DFT results

| compound | space group | system | method | result |
|---|---|---|---|---|
| La2FeRhGe4 | Amm2 | +1.5% biaxial strain in the (010) plane | r2SCAN | calculated band gap 0.0 eV |
| triclinic CaSi2O5 | - | O vacancy, site 2i at 0.07 0.2 0.39, in the growth that favours it most | r2SCAN with HSE06 band edges | defect formation energy with E_F halfway between the VBM and CBM 1.23 eV |